Computed values

- Co2Ni6Cu3 (R-3m): DFT (r2SCAN) unit cell volume (hexagonal axes) 354.8 Å³, number of formula units Z 3
- monoclinic NpO₈S₂ (C2/m): DFT (r2SCAN) cell volume V (22 atoms) 260.3 Å³
- tetragonal MgO₂Zn (P-4m2): SevenNet-0 (machine-learned potential) volume of the unit cell 49.52 Å³, number of atoms in the cell 4
- monoclinic Ca₃FeO₅Sr (P2/m): r2SCAN+U cell volume 275.2 Å³, number of formula units Z 2
- hexagonal Ga₅Pd (P-62m): HSE03 cell volume 102.4 Å³, number of formula units Z 1
- tetragonal CSi₅Y₈ (I-4): r2SCAN+D3(BJ) unit cell volume 641.7 Å³, number of formula units Z 2, volume per atom 22.92 Å³
- monoclinic Al₄F₃Ge₂HO₉ (Pc): DFT (r2SCAN) unit cell volume 366.7 Å³, number of formula units Z 2
- La4Ni3O10 (Cmce): vdW-DF2 unit cell volume 907.8 Å³, number of atoms in the cell 68
- Na7ScSe2 (R-3m): DFT (r2SCAN) cell volume (hexagonal axes, 30 atoms) 987.6 Å³
- K2CuVSe2S2 (C2): DFT (r2SCAN) volume of the conventional unit cell (16 atoms) 420.8 Å³
- rhombohedral KO₃RbSn₂ (R-3m): hybrid DFT (HSE06) cell volume V (hexagonal axes) 474.4 Å³, number of atoms in the cell 21
- Y2As (P4/nmm): PET-MAD-S 1.6 (machine-learned potential) unit-cell volume 150.5 Å³, number of formula units Z 2, volume per atom 25.08 Å³
- Gd3Al2 (P42/mnm): DFT (r2SCAN) cell volume 530.6 Å³, number of atoms in the cell 20, volume per atom 26.53 Å³
- vysotskite (PdS) (P4₂/m): PBE+D3 cell volume 272.8 Å³, number of atoms in the cell 16
- cubic Cl₆Cr₂Cs (Fd-3m): DFT (PBE) cell volume (Z = 8) 2038 Å³
- monoclinic Be₂Hg₄Se₅Te (Cm): DFT (PBEsol) volume of the unit cell 597.4 Å³, number of formula units Z 2